Simulation summary

Within r2SCAN+D3(BJ)-ATM, Ga substituting for B (site 2 of 2) in LiZnBO3 (space group P-1) (1 in 8) (remark: doubtful: the cell isn't fully relaxed) is found to have a ΔE_sub of 2.82 eV.
Within optB86b-vdW, the Ag_Pt defect (site 3 of 4) in tetragonal Mg₂RuPt₉ (space group P4/mmm, No. 123) (1-in-18 replacement) (remark: doubtful: it includes the strain energy of another functional's geometry) is found to have a ΔE_sub of 0.59 eV.
The Cu_Au defect in tetragonal Zr₂PdAu (space group P4/mmm, No. 123) (1-in-8 replacement) was studied in PET-OMAD-S (machine-learned potential), where its ΔE_sub equals 0.97 eV.
The Ta_Mo defect in monoclinic Ca₂ScMoO₆ (space group C2/m, No. 12) (1-in-4 replacement) was studied in r2SCAN, where its ΔE_sub equals -4.03 eV.
Within HSE06, the Hf_Ti defect in rhombohedral Ti₃Ni₄ (space group R3̄, No. 148) (1-in-12 replacement) (remark: doubtful: it includes the strain energy of another functional's geometry) is found to have a ΔE_sub of -0.17 eV.
Within PET-OMat-S (machine-learned potential), the Au_Cu defect (4-fold site) in tetragonal MgCu₅O₈ (space group I4̄m2, No. 119) (1-in-10 replacement) (remark: not the ground state) is found to have a ΔE_sub of 2.06 eV.
W substituting for Ti (5-fold site) in Ti4N3 (space group Cmmm) (1 in 16) was studied in BEEF-vdW (remark: doubtful: it includes the strain energy of another functional's geometry), where its ΔE_sub equals 2.83 eV.
The P_Sb defect in trigonal CdSb₂ (space group P3̄m1, No. 164) (1-in-18 replacement) was studied in PBEsol, where its ΔE_sub equals 0.28 eV.